Q: What does GGA-PBEsol give for a palladium atom occupying a nickel lattice site in NiRuW2 (P4/mmm) (1 out of 8)?
A: The density of states within about 0.4 eV of the Fermi level is 0.601 states/eV per atom.

Task: estimate the HSE result for Cr2NiAu (P4/mmm) (+1.2% uniaxial strain along [110]).
Answer: density of states within about 0.4 eV of the Fermi level 0.379 states/eV per atom, spin polarisation near the Fermi level -10.48 % and largest spin moment on one atom 3.903 μB

Q: What does AM05 give for Mn4MoV (F-43m)?
A: The density of states within about 0.4 eV of the Fermi level is 1.451 states/eV per atom.

Q: What does GGA-PBEsol give for PbCdGeO4 (Pmc2_1)?
A: The density of states within about 0.4 eV of the Fermi level is 0.135 states/eV per atom, the shear modulus (Hill average) is 33.01 GPa, the Young's modulus (Hill average) is 85.11 GPa, the Poisson's ratio (Hill average) is 0.289, the longitudinal speed of sound in a polycrystal is 3.772 km/s and the transverse speed of sound in a polycrystal is 2.054 km/s.

Q: What does GGA-PBEsol give for InTl2Fr (P2_1/m)?
A: The density of states within about 0.4 eV of the Fermi level is 0.496 states/eV per atom.

Task: estimate the HSEsol result for the neutral carbon interstitial in AuPd3Ca2 (R-3m) (cell size N_atoms = 24).
Answer: density of states within about 0.4 eV of the Fermi level 0.287 states/eV per atom

Task: estimate the PBEsol+SOC result for Ir2Pd2CoNi3Si4 (Fmm2).
Answer: density of states within about 0.4 eV of the Fermi level 0.545 states/eV per atom

Task: estimate the r2SCAN+SOC result for a gallium atom occupying a germanium lattice site (site 1 of 3) in Ir3La2MgGe4 (C222) (1 out of 12).
Answer: density of states within about 0.4 eV of the Fermi level 0.547 states/eV per atom